Simulation summary

Cs4Pb3F10 (space group Aea2) | a learned potential, harmonic, on a structure that the potential relaxed and DFT didn't | lowest Γ-point optical phonon frequency from a machine-learned potential (negative if imaginary): -26 cm^-1 | ML-potential frequency of the top Gamma-point phonon excluding the LO shift: 421 cm^-1 | lowest phonon frequency at cell-doubling wavevectors from a machine-learning potential (negative if imaginary): -26 cm^-1 | largest imaginary phonon frequency from a machine-learning potential (given as negative, 0 if none): -26 cm^-1 | maximum phonon frequency (machine-learning potential): 421 cm^-1
hexagonal HfRhGe (space group P-62m) | PET-MAD, harmonic (on a structure that the potential relaxed and DFT didn't) | lowest Γ-point optical phonon frequency from a machine-learned potential (negative if imaginary): -18 cm^-1 | ML-potential frequency of the top Gamma-point phonon excluding the LO shift: 249 cm^-1 | lowest phonon frequency at cell-doubling wavevectors from a machine-learning potential (negative if imaginary): 22 cm^-1 | largest imaginary phonon frequency from a machine-learning potential (given as negative, 0 if none): -18 cm^-1 | maximum phonon frequency (machine-learning potential): 254 cm^-1
tetragonal RbAg4Te3 (space group P4/mmm), element: Rb | PET-MAD, harmonic (on a structure that the potential relaxed and DFT didn't) | lowest Γ-point optical phonon frequency from a machine-learned potential (negative if imaginary): 34 cm^-1 | ML-potential frequency of the top Gamma-point phonon excluding the LO shift: 129 cm^-1 | lowest phonon frequency at cell-doubling wavevectors from a machine-learning potential (negative if imaginary): 15 cm^-1 | largest imaginary phonon frequency from a machine-learning potential (given as negative, 0 if none): 0 cm^-1 | maximum phonon frequency (machine-learning potential): 139 cm^-1 | average vibrational frequency calculated with a machine-learned force field: 78 cm^-1
cubic perovskite cesium lead triiodide, element: Cs | PET-MAD, harmonic (on a structure that the potential relaxed and DFT didn't) | lowest Γ-point optical phonon frequency from a machine-learned potential (negative if imaginary): -11 cm^-1 | ML-potential frequency of the top Gamma-point phonon excluding the LO shift: 81 cm^-1 | lowest phonon frequency at cell-doubling wavevectors from a machine-learning potential (negative if imaginary): -25 cm^-1 | largest imaginary phonon frequency from a machine-learning potential (given as negative, 0 if none): -25 cm^-1 | maximum phonon frequency (machine-learning potential): 137 cm^-1 | octahedral rotation mode frequency from a machine-learning interatomic potential (negative values denote imaginary modes): -25 cm^-1
monoclinic SrCr4O6 (space group P2_1/m) | a learned potential, harmonic, on a structure that the potential relaxed and DFT didn't | lowest Γ-point optical phonon frequency from a machine-learned potential (negative if imaginary): 43 cm^-1 | ML-potential frequency of the top Gamma-point phonon excluding the LO shift: 706 cm^-1 | lowest phonon frequency at cell-doubling wavevectors from a machine-learning potential (negative if imaginary): 22 cm^-1 | largest imaginary phonon frequency from a machine-learning potential (given as negative, 0 if none): 0 cm^-1 | maximum phonon frequency (machine-learning potential): 706 cm^-1 | average vibrational frequency calculated with a machine-learned force field: 377 cm^-1
rhombohedral Ca4SnW2O12 (space group R-3) | a learned potential, harmonic, on a structure that the potential relaxed and DFT didn't | lowest Γ-point optical phonon frequency from a machine-learned potential (negative if imaginary): 95 cm^-1 | ML-potential frequency of the top Gamma-point phonon excluding the LO shift: 879 cm^-1 | lowest phonon frequency at cell-doubling wavevectors from a machine-learning potential (negative if imaginary): 44 cm^-1 | largest imaginary phonon frequency from a machine-learning potential (given as negative, 0 if none): 0 cm^-1 | maximum phonon frequency (machine-learning potential): 880 cm^-1 | average vibrational frequency calculated with a machine-learned force field: 356 cm^-1
BaCaBiH (space group P-6m2), element: Ba | a learned potential, harmonic, on a structure that the potential relaxed and DFT didn't | lowest Γ-point optical phonon frequency from a machine-learned potential (negative if imaginary): 56 cm^-1 | ML-potential frequency of the top Gamma-point phonon excluding the LO shift: 795 cm^-1 | lowest phonon frequency at cell-doubling wavevectors from a machine-learning potential (negative if imaginary): 37 cm^-1 | largest imaginary phonon frequency from a machine-learning potential (given as negative, 0 if none): 0 cm^-1 | maximum phonon frequency (machine-learning potential): 942 cm^-1 | average vibrational frequency calculated with a machine-learned force field: 246 cm^-1
Cu3Sn4Se2I7 (space group P3m1) | a learned potential, harmonic, on a structure that the potential relaxed and DFT didn't | lowest Γ-point optical phonon frequency from a machine-learned potential (negative if imaginary): -13 cm^-1 | ML-potential frequency of the top Gamma-point phonon excluding the LO shift: 173 cm^-1 | lowest phonon frequency at cell-doubling wavevectors from a machine-learning potential (negative if imaginary): -13 cm^-1 | largest imaginary phonon frequency from a machine-learning potential (given as negative, 0 if none): -13 cm^-1 | maximum phonon frequency (machine-learning potential): 185 cm^-1